Simulation summary

Crystal, Space group, System, Theory, (0/−1) thermodynamic transition level above the valence band edge [eV], (0/−1) thermodynamic transition level below the conduction band edge [eV], (−1/−2) thermodynamic transition level above the valence band edge [eV], (−1/−2) thermodynamic transition level below the conduction band edge [eV], (−2/−3) thermodynamic transition level above the valence band edge [eV], (−2/−3) thermodynamic transition level below the conduction band edge [eV]
In2MoO6, P42/mnm, In on Mo's site, HSE06 hybrid DFT, 0.85, 1.46, 1.35, 0.96, 1.36, 0.96